Computed values

Compound  Symmetry  Method  Result
MnRb₂GeBr₆  Fm3̄m  r2SCAN+U+rVV10 shifted to the HSE06 gap  direct absorption edge (α = 10 μm⁻¹) 3.46 eV; direct absorption coefficient at 589 nm 0.00 per μm; ideal solar cell efficiency η (thickness L = 0.5 μm, direct absorption) 3.9 %
Zn₂NaK₃Ge₂  Pm  r2SCAN  Bader volume averaged over K sites 23.8 Å³; Bader volume averaged over Na sites 13.2 Å³; Bader volume averaged over Zn sites 28.4 Å³; Bader volume averaged over Ge sites 46.0 Å³